According to r2SCAN with HSE06 band edges, Mg on Na's site in Na2Ca3B5O8(SO4)2(OH)2Cl (C2/c) (in the growth that favours it most) has a formation energy with Fermi level at valence band top (charge +1) of -2.00 eV, a formation energy with Fermi level at valence band top (charge 0) of 4.42 eV and a formation energy with Fermi level at valence band top (charge -1) of 11.19 eV.
At the LDA level, ilmenite-type MgGeO3 (#148) (-1.5% strain applied along the [1-100] axis) shows an electron effective mass of 0.34 m_e.
According to rVV10, a 2D sheet of CrSCl (#59) (number of layers: 2) has a cleavage energy of 0.3 J/m2.
According to r2SCAN, Y2ZrAs3 (#139) has a formation energy of -1.6 eV/atom.
At the MACE-MPA-0 (machine-learned potential) level, Sc2CuGa3 (#156) shows a formation energy of -0.6 eV/atom.
At the r2SCAN level, TaAs2 (#12) shows a volume of 18 Å³/atom.
According to r2SCAN, Cd2Sb2O7 (Imma) has an electron effective mass of 0.23 m_e.
According to r2SCAN, the (010) surface of Pd4Cu3In2 (C2/m) (6.0 Å film) has a calculated band gap of 0.0 eV.
At the HSE12s level, Co3Pt4Cu5 (P3m1) (remark: doubtful: the cell isn't fully relaxed) shows a calculated band gap of 0.0 eV.
At the LDA level, Ni6In5Sn (#155) ([0001]–[1-100] shear strain: +0.75%) shows a density of states within about 0.4 eV of the Fermi level of 0.552 states/eV per atom.
At the r2SCAN+U level, MnGeO3 ilmenite (300 K) shows a cubic forces at classical thermal displacements percent of harmonic of 13, a four phonon percent of heat carrying phonons scattering of 6 and a tunnelling percent of conductivity of 3.
According to HSE06, Ca2RhNiZn (#44) (pressurized to 6 GPa) has a density of states within about 0.2 eV of the Fermi level of 0.304 states/eV per atom.